First-principles data

We ran r2SCAN+rVV10 on the 121Sb Mössbauer spectrum of Sb2Se (space group P1) and found that its average Mössbauer isomer shift (IS) referenced to InSb is -3.20 mm/s.
We ran r2SCAN+rVV10 on the 121Sb Mössbauer spectrum of Sc5ZrSb6 (space group C2/m) and found that its average Mössbauer isomer shift (IS) referenced to InSb is 1.38 mm/s.